Simulation summary

| formula | symmetry | case | theory | Mn²⁺ emission energy (r2SCAN+U) [eV] |
|---|---|---|---|---|
| orthorhombic CaTiO3 | Pnma | ion: Mn2+, site: Ca | r²SCAN+U, scaled to measurement | 1.969 |